Simulation summary

1. CaAl<sub>2</sub>ZrO<sub>6</sub> (R3): DFT-PBEsol ΔE<sub>f</sub> -3.19 eV atom⁻¹
2. UAs (Pm-3m): DFT-r2SCAN magnetic moment 1.49 μB per atom
3. WSe2 (P63mc): r2SCAN+rVV10 calculated band gap of the monolayer 1.69 eV, calculated energy gap of an isolated layer including spin–orbit effects 1.40 eV
4. EuIr<sub>2</sub>Ge<sub>2</sub> (I4/mmm): DFT-r2SCAN ΔE<sub>f</sub> -0.78 eV atom⁻¹
5. BaZnAsF (P4/nmm): HSE06 + SOC Seebeck tensor component S<sub>aa</sub> at 600 K without doping -346 μV/K, Seebeck tensor component S<sub>aa</sub> at 900 K without doping -234 μV/K, thermopower S (undoped, c direction, 600 K) -833 μV/K, thermopower S (undoped, c direction, 900 K) -561 μV/K
6. ZrSiS(001) [P4/nmm]/Fe<sub>3</sub>Al(100) [Fm-3m] stack: r2SCAN+rVV10 work per unit area to separate the interface into two free surfaces 1.89 J/m^2, shortest interfacial contact distance 2.24 Å, Φ(ZrSiS) − Φ(Fe<sub>3</sub>Al) 0.84 eV
7. (210)-oriented ErPt<sub>2</sub> surface (Fd-3m): DFT-r2SCAN surface energy per unit area 1.65 J/m^2
8. MgMoFe<sub>4</sub> (F-43m): DFT-r2SCAN modulus of rigidity (G) 89.7 GPa, E-modulus 221 GPa, ν 0.23, theoretical density 7.17 g/cc, hydrostatic bulk modulus 138 GPa, A<sub>U</sub> 0.19